dysprosium nickel boride (DyNiB12) in F-43m; DFT-r2SCAN; cell volume 444.1 Å³; number of atoms in the cell 56
Ti-Pt-Ag compound TiPt3Ag2 in Cmmm; DFT (LDA); cell volume 180.3 Å³; number of atoms in the cell 12
LiMg3S3Cl in P4/mmm; DFT-r2SCAN; cell volume 139.9 Å³; number of formula units Z 1
strontium scandium lead oxide (SrSc2PbO6) in R32; MACE-MPA-0 (machine-learned potential); cell volume (hexagonal axes) 409.0 Å³; number of atoms in the cell 30